Computed values

Formula; Symmetry; Case; Method; Lowest optical phonon at the zone centre (negative if imaginary) [cm⁻¹]
C15 TiCo2; Fd-3m; +1.8% shear strain between [001] and [110]; PET-MAD-S 1.6 (machine-learned potential); 35.42
monoclinic B8P3As4Sb; Pm; -; DFT (r2SCAN); 108.1
α-cristobalite GeO2; P41212; -; DFT (LDA); 77.20
4H-Ag; -; +2.4% axial strain along [11-20] at fixed cross-section; DFT (r2SCAN); 47.28
monoclinic Y6C3Se2S; C2/m; -; DFT (r2SCAN); 122.4
AlB2-type CrB2; -; +1.5% (11-20) biaxial strain; MACE-MPA-0 (machine-learned potential); 346.7
δ′-NbN; -; +1.6% axial strain along [0001] at fixed cross-section; HSE12; 174.2
tetragonal YAuCuSi2; I-4m2; -; PET-OMAD-S (machine-learned potential); 87.81
cubic BaCr4InO7; F-43m; -; MACE-MPA-0 (machine-learned potential); -246.1
CsRbCd2P2; P4mm; -1.6% biaxial strain in the (001) plane; DFT (r2SCAN); 60.81
CaS2O6; R3; -; SevenNet-0+D3(BJ) (machine-learned potential); 101.1
rhombohedral Ga4AlP3As2; R3m; -; DFT (PBEsol); 46.22